Calculated properties

LDA run on PbBi2Te4 (I-4m2) finished: conventional cell volume (14 atoms) = 483.5 Å³, volume per atom = 34.54 Å³
EAM (force field) run on Ta3W4 (R3m) finished: conventional cell volume (hexagonal axes) = 349.7 Å³, number of formula units Z = 3
r²SCAN run on Ba3FeN3 (P63/m) finished: conventional cell volume = 315.8 Å³, number of formula units Z = 2, volume per atom = 22.56 Å³
MACE-MPA-0 (machine-learned potential) run on Nb2VWAl2 (C2/m) finished: conventional cell volume = 195.3 Å³, number of atoms in the cell = 12
r²SCAN run on BaRh4Sn6 (I-42m) finished: conventional cell volume (Z = 2) = 485.3 Å³, volume per atom = 22.06 Å³
r2SCAN+U run on La3Co2O7 (Imm2) finished: conventional cell volume (24 atoms) = 307.7 Å³
r²SCAN run on cubic perovskite GeTiO3 finished: conventional cell volume = 57.40 Å³, number of atoms in the cell = 5
GGA-PBE run on NaAgCl2 (P4/mmm) finished: conventional cell volume = 91.12 Å³, number of atoms in the cell = 4
PET-OMat-S+D3(BJ) (machine-learned potential) run on Al4Se3S (Cm) finished: conventional cell volume = 379.0 Å³, number of formula units Z = 2
r²SCAN run on CuZn2AlSe4 (I-42m) finished: conventional cell volume (Z = 2) = 354.7 Å³
r2SCAN+rVV10 run on LaSc2NbS6 (P21/c) finished: conventional cell volume = 1706 Å³, number of atoms in the cell = 80
HSE run on rock salt manganese monoselenide (remark: not the ground state) finished: conventional cell volume = 165.4 Å³, number of formula units Z = 4